compound  symmetry  theory  result
Ti4VFe3  P4/mmm, tetragonal  r2SCAN  largest spin magnetic moment in an atom-centered sphere 1.85 Bohr magnetons
BiMgPtO6  P42nm  r2SCAN  largest spin magnetic moment in an atom-centered sphere 0.27 Bohr magnetons; energy by which the best altermagnetic configuration is favored over the best non-altermagnetic one -22 meV per magnetic atom